DFT results

compound	space group	functional	volume of the conventional unit cell (Z = 2) [Å³]
Sn8Ga11Mg8As27	I-4m2, tetragonal	r2SCAN+rVV10	2736